crystal	space group	theory	ρλ along the worst axis [×10⁻¹⁶ Ω m²]
Sr2Ga2Al	#12	r²SCAN	64.6